First-principles data

In2AlGaP2As2 in No. 46 | PET-OMat-S (machine-learned potential) | formation energy: -0.32 eV per atom
BiOBr monolayer/VSe2 interface | r2SCAN+rVV10 with HSE06 band edges (remark: this method failed a lab check: a barrier's change between two contacts, against spectra) | hole barrier: 2.776 eV
Sr2AgMg in No. 11 | r²SCAN | density of states within about 0.2 eV of the Fermi level: 0.756 states/eV per atom | shear modulus (Hill average): 7.37 GPa | Young's modulus (Hill average): 19.97 GPa | Poisson's ratio (Hill average): 0.354 | longitudinal speed of sound in a polycrystal: 3.018 km/s | transverse speed of sound in a polycrystal: 1.433 km/s
Ti2PdPt in No. 65 | r²SCAN | permittivity at 633 nm (ε1): -5.4 | permittivity at 633 nm (ε2): 19